DFT results

compound	space group	functional	highest polar longitudinal frequency [cm-1]
Ni$_{2}$CoO$_{2}$(BO$_{3}$)	No. 55	r²SCAN+U and HSE06	1364
Cu2Ti3O8	C2/m	r²SCAN and HSE06	766
MgSnAsP	No. 9	r²SCAN and r²SCAN+rVV10	375
cadmium beryllium telluride (CdBeTe$_{2}$)	No. 8	r²SCAN and r²SCAN+rVV10	461
iron tantalum sulfide (FeTa$_{2}$S$_{6}$)	No. 8	r²SCAN and r²SCAN+rVV10	414
MgCoP4O12	C2/c	r²SCAN+U and HSE06	1376
magnesium manganese tin oxide (Mg$_{2}$MnSnO$_{6}$)	No. 146	r²SCAN+U and HSE06	750
Mn3CeBa4O12	#166	r²SCAN+U and HSE06	746